[LDA] InSbSe3 (space group P3m1): unit cell volume = 128.0 Å³, number of formula units Z = 1
[r2SCAN+rVV10] chalcostibite CuSbS2: unit cell volume = 328.6 Å³, number of atoms in the cell = 16
[MACE-MPA-0+D3(BJ) (machine-learned potential)] AlBN2 (space group P-6m2): unit cell volume = 45.13 Å³, number of formula units Z = 1
[PBEsol] Mg-Pt-In-Al compound Mg4Pt2InAl (space group P-6m2): unit cell volume = 148.3 Å³, number of formula units Z = 1
[LDA] L12 HfIr3: unit cell volume = 59.04 Å³, number of atoms in the cell = 4
[PBEsol] hafnium zirconium sulfide Hf2ZrS6 (space group Immm): conventional cell volume (Z = 2) = 351.9 Å³, volume per atom = 19.55 Å³
[HSEsol] Al3SiBC2 (space group R3m): unit cell volume (hexagonal axes) = 239.0 Å³, number of atoms in the cell = 21
[r2SCAN] Gd-Ir compound GdIr (space group Cmcm): unit-cell volume = 175.2 Å³, number of atoms in the cell = 8
[r2SCAN+U] cerium neptunium oxide Ce3NpO8 (space group R-3m): cell volume (hexagonal axes) = 482.4 Å³, number of atoms in the cell = 36
[PET-MAD-S 1.6 (machine-learned potential)] potassium platinum fluoride K2PtF4 (space group P4/mmm): unit cell volume = 127.4 Å³, number of atoms in the cell = 7
[PET-MAD-S 1.6+D3(BJ) (machine-learned potential)] cesium copper bromide Cs4CuBr3 (space group Cmmm): unit cell volume (Z = 2) = 759.1 Å³, volume per atom = 47.45 Å³
[optB86b-vdW] LaBiO2I2 (space group P4mm): volume of the conventional unit cell = 152.4 Å³, number of atoms in the cell = 6
[PBEsol] Y-Ag compound Y2Ag (space group P-62m): conventional cell volume (9 atoms) = 236.6 Å³
[r2SCAN] B2 RhAl: cell volume V = 26.50 Å³, number of atoms in the cell = 2
[r2SCAN] Tm-Pt-Al compound Tm4PtAl (space group F-43m): unit cell volume (96 atoms) = 2364 Å³
[PBEsol] Ti3TaCN3 (space group P4/mmm): conventional cell volume = 78.10 Å³, number of atoms in the cell = 8
[r2SCAN] hafnium mercury boride HfHgB (space group P-3m1): cell volume = 93.84 Å³, number of atoms in the cell = 6
[r2SCAN] tantalum tungsten carbide TaWC2 (space group P6_3/mmc): volume of the unit cell = 85.44 Å³, number of atoms in the cell = 8
[r2SCAN] Sc2Si2O7 (space group P-1): cell volume V = 481.4 Å³, number of atoms in the cell = 44
[r2SCAN+rVV10] Hg4BClF3 (space group Pm): volume of the unit cell (9 atoms) = 207.0 Å³
[r2SCAN] Cd2Sn2P3As (space group C2): unit cell volume = 419.3 Å³, number of formula units Z = 2
[r2SCAN+rVV10] Zr2O (space group Pnnm): cell volume = 94.56 Å³, number of formula units Z = 2
[PET-OMAD-S (machine-learned potential)] tantalum niobium nitride Ta2Nb3N5 (space group Amm2): unit-cell volume = 213.2 Å³, number of formula units Z = 2, volume per atom = 10.66 Å³
[SevenNet-l3i5 (machine-learned potential)] B1 NaCl: volume of the conventional unit cell = 184.3 Å³, number of atoms in the cell = 8
[rVV10] AgC2SeSO6F6 (space group P1): unit cell volume (Z = 1) = 245.0 Å³, volume per atom = 14.41 Å³
[BEEF-vdW] BaMgBiTaO6 (space group F-43m): volume of the conventional unit cell (40 atoms) = 537.5 Å³
[r2SCAN+rVV10] antiperovskite Sr3SnO: volume of the unit cell = 134.3 Å³, number of formula units Z = 1
[r2SCAN] indium vanadium oxide InVO4 (space group I4_1/a): cell volume V = 262.6 Å³, number of formula units Z = 4
[r2SCAN] CdIn2GeSbAs3 (space group Cm): conventional cell volume (Z = 2) = 454.7 Å³
[MACE-MPA-0 (machine-learned potential)] Ba3SeTe2 (space group P-6m2): volume of the unit cell (6 atoms) = 252.1 Å³
[MACE-MPA-0 (machine-learned potential)] hafnium tin oxide Hf3SnO8 (space group Cmmm): volume of the conventional unit cell = 263.5 Å³, number of formula units Z = 2
[r2SCAN+rVV10] silver platinum selenide AgPtSe2 (space group P2/m): unit cell volume = 485.8 Å³, number of atoms in the cell = 24